First-principles data

formula, space group, theory, volume [Å³ per atom]
Ni3Pt2Sn4, P3m1, r2SCAN, 17.4